First-principles data

Compound	Space group	Functional	Result
cesium copper plutonium oxide Cs2Cu2PuO6	C2/m	r2SCAN+U	calculated band gap 0.00 eV
Cu1 La1 O1 Se1	P4/nmm	PBEsol	formation energy -2.04 eV/atom